Computed values

Task: estimate the r2SCAN+D3(BJ) result for ZnAgCuGeS4 (No. 82) ([110]–[001] shear strain: +2.25%).
Answer: E(ε) − E(0) 1.112 meV per atom and τ 0.809 GPa

Q: What does MACE-MPA-0 (machine-learned potential) give for ZrTi3N4O2 (Amm2)?
A: The polycrystalline shear wave velocity is 3.143 km s⁻¹ and the Debye characteristic temperature from elastic data is 425.5 K.

Q: What does DFT-r2SCAN give for Na3Ce2ScS6 (C2/m)?
A: The electron effective mass mn* (density of states) is 0.94 m_0, the Nc at 300 K is 2.3e+19 cm⁻³, the spacing of the two lowest conduction bands in the spin channel of the CBM is 0.19 eV, the energy separation to the opposite-spin conduction band minimum is 0.11 eV, the hole effective mass is 40 m_0 and the mh* (DOS) is 14 m_0.

Task: estimate the DFT-r2SCAN result for SnRhTa (No. 216) (remark: signs depend on the cell's orientation).
Answer: ionic Pockels coefficient r41 -0.94 pm/V